Simulation summary

At the DFT-r2SCAN level, TiLa2BaO6 (R3) shows a V/N of 16.1 Å3/atom. According to DFT-r2SCAN, SnAl4Pd3La2 (P-4m2) has a Drude plasma energy ħΩ_p of 3.83 eV, an RMS Fermi velocity of 4.41 ×10⁵ m/s, a resistivity–mean free path product (ρλ) of 16.1 ×10⁻¹⁶ Ω m², a minimum plasma frequency of 2.25 eV, a largest principal plasma frequency of 4.42 eV and a resistivity–mean free path product along the best axis of 12.4 ×10⁻¹⁶ Ω m². At the r2SCAN+rVV10 level, SrCe3S6 (P21/m) shows an orbital-resolved DOS at EF for Sr 4d (eV⁻¹ per Sr atom) of 0.007, an orbital-resolved DOS at EF for Ce 5d (eV⁻¹ per Ce atom) of 0.018, an orbital-resolved DOS at EF for Ce 4f (eV⁻¹ per Ce atom) of 3.50 and an orbital-resolved DOS at EF for S 3p (eV⁻¹ per S atom) of 0.020. At the r2SCAN+rVV10 level, the dicalcium nitride/ML tin selenide junction (remark: the sheet didn't stay whole) shows an unrelaxed interfacial cleavage energy of 2.35 J/m², a work function Φ of the contact of 3.62 eV and a vacuum-level shift ΔE_vac upon sheet adsorption of 0.561 eV. At the r2SCAN+rVV10 level, C12H8Cl2N4Ni (P21/c) shows an E_hull of 280 meV/atom, a cohesion energy of 5.15 eV atom⁻¹ and a mass density of 1.77 g cm⁻³. At the r2SCAN+U level, NiCdK2F6 (Fm-3m) shows a me* of 0.52 m_e. According to DFT-r2SCAN, Sn2AlAuBa (I4mm) has a density of states at the Fermi energy of 0.35 per eV per atom. According to DFT-r2SCAN, MnCu5 (C2/m) has an elastic shear modulus of 56.0 GPa, a Young's modulus E of 149 GPa, a Poisson's ratio of 0.33, a mass density of 8.61 g cm⁻³, an incompressibility K of 145 GPa and a universal anisotropic index of 2.1. According to r2SCAN+rVV10, HgIBr (Cmc2_1) has an n-type DOS effective mass of 0.41 m_e, an effective density of states in the conduction band at 300 K of 6.7e+18 cm^-3, an energy offset of the second conduction band from the first of 0.98 eV, a hole effective mass mp* of 1.6 m_e, a valence-band density-of-states effective mass of 3.1 m_e and a NV (300 K) of 1.4e+20 cm^-3. At the r2SCAN with HSE06 band edges level, Ba on Hf's site in Ba3HfF10 (Cmcm) shows a number of singly occupied orbitals in the 0 charge state of 2, a number of singly occupied orbitals in the -1 charge state of 1 and a number of singly occupied orbitals in the -2 charge state of 0.00. At the r2SCAN+rVV10 level, Bi2Sr4S (Cmce) shows an E_hull of 58 meV/atom, a cohesion energy of 3.73 eV atom⁻¹, a mass density of 5.07 g cm⁻³ and a formation enthalpy with spin-orbit coupling of -1.434 eV atom⁻¹. According to DFT-r2SCAN, AlIrZrMg (F-43m) (remark: signs depend on the cell's orientation) has a piezoelectric strain tensor component d14 of 12.5 pC/N.